Computed values

## ordered Sc₀.₅In₀.₅N in I4₁/amd, no. 141
LDA results
wavenumber of the lowest-lying optical phonon at the Brillouin zone centre (negative if imaginary): 144.3 cm⁻¹

## Cu₂Be₂O₅ in Pm, no. 6
r²SCAN results
maximum magnetic moment on an individual atom: 0.62 μB
μ_0M_s: 0.02 T
absolute spin polarisation at the Fermi level: 6 %

## La₂IrNi in R3m, no. 160
LDA results
remark: doubtful: it includes the strain energy of another functional's geometry
enthalpy of formation: -0.38 eV atom⁻¹

## Zr5Ru4Co in P4/mmm, at 3 GPa
MS0 results
remark: doubtful
near-Fermi-level density of states (DOS, window half-width ≈ 0.2 eV): 0.389 states/eV per atom

## HfGeS in P4/nmm, no. 129
r²SCAN results
wavelength of the dip in R(λ): 690 nm
reflectivity at the dip: 39 %

## LiNbCl₆ in R3̄, no. 148, lithium monovacancy, in the growth that favours it most
r2SCAN+rVV10 with HSE06 band edges results
remark: The perfect crystal gains by a distortion that a defect or a carrier set off in another calculation, so it is probably unstable at 0 K, and these numbers are for the undistorted form
defect formation energy ΔHD,q (q = +1, EF = EV): 0.71 eV
defect formation energy ΔHD,q (q = 0, EF = EV): 1.43 eV
defect formation energy ΔHD,q (q = -1, EF = EV): 2.35 eV

## Ni₅GaAs₂ in Immm, no. 71
r²SCAN results
plasma energy: 4.11 eV
rms band velocity at the Fermi level: 3.43 ×10⁵ m/s
resistivity–mean free path product (ρλ): 11.2 ×10⁻¹⁶ Ω m²
ωp,min: 3.29 eV
Drude plasma energy (maximum over directions): 4.98 eV
ρλ product along the best axis: 8.10 ×10⁻¹⁶ Ω m²

## Hf2PS in R3m
r²SCAN results
hafnium 5d density of states at the Fermi energy per eV per hafnium atom: 0.90
phosphorus 3p density of states at the Fermi energy per eV per phosphorus atom: 0.16
sulfur 3p density of states at the Fermi energy per eV per sulfur atom: 0.080

## YMg₁₄Zr in Pm, no. 6
r²SCAN results
atomic volume: 23.3 Å³ per atom

## Cu2MgF6 in Pnnm, at 300 K
r²SCAN results
percentage ratio of third-order to harmonic forces under classical thermal sampling: 21
percentage contribution of four-phonon processes to the scattering of heat-carrying phonons: 9
percent of lattice heat conduction due to interband phonon tunneling: 11

## Y₃Se₂ in R3̄c, no. 167
PET-OMAD-S (machine-learned potential) results
enthalpy of formation: -1.40 eV atom⁻¹

## VMnAlC in P3̄m1, no. 164
r²SCAN results
μ_0M_s: 0.60 T
spin polarization at the Fermi level: -24 %

## Cr₂NbVO₈ in P2/m, no. 10, on the lattice of Ti2NbVO8
HSE06 results
calculated band gap: 0.00 eV

## LiUTiS4 in Imma
r²SCAN results
shortest Li–S bond length: 2.43 angstrom
shortest Ti–S bond length: 2.50 angstrom
shortest U–S bond length: 2.69 angstrom

## V₃C₂ in R3̄c, no. 167
r²SCAN results
G: 130 GPa
Young modulus: 336 GPa
lateral contraction ratio ν: 0.30
crystal density: 5.78 g/cm^3
K: 274 GPa
universal elastic anisotropy index: 0.13

## SrLaRh₂In₄ in Amm2, no. 38
r²SCAN results
electric field gradient (EFG) Vzz at strontium nuclei: 5.49 ×10²¹ V/m²
quadrupole asymmetry parameter for strontium: 0.83
abs(CQ) for Sr: 40.5 MHz
highest-frequency Sr NQR line: 6.35 MHz
electric field gradient (EFG) Vzz at lanthanum nuclei: 6.50 ×10²¹ V/m²
quadrupole asymmetry parameter for lanthanum: 0.36